crystal	space group	method	result
GaSnIrS2	Cm	r²SCAN	highest polar LO phonon frequency 360 cm^-1
cubic Ge(110) covered by orthorhombic ThS2(011)	-	r²SCAN+rVV10 with HSE06 band edges	valence-band edge of ThS2 above that of Ge -1.85 eV; conduction-band edge of ThS2 above that of Ge -0.877 eV